Calculated properties

r2SCAN gives orthorhombic intermetallic ZrVW (Imma) a unit cell volume (Z = 4) of 209.6 Å³ and a volume per atom of 17.47 Å³.

r²SCAN+D3(BJ)-ATM predicts that anatase (TiO$_2$) has a cell volume (Z = 4) of 136.0 Å³.

MACE-MPA-0 (machine-learned potential) predicts that cubic cesium potassium tin chloride (CsKSnCl$_6$) (F$\bar{4}$3m) has a unit-cell volume (36 atoms) of 1161 Å³.

PBE gives CsTlPb2Br6 (Pmn21) a unit cell volume of 769.7 Å³ and a number of atoms in the cell of 20.